{"compound": "C2 Mo2 N1 Ta1", "space_group": "P-3m1", "method": "PBE", "conventional cell volume (Z = 1) [Å³]": 64.22}
{"compound": "Cs1 Ir2 P2", "space_group": "I4/mmm", "method": "PBE", "volume of the unit cell [Å³]": 229.1, "number of formula units Z": 2}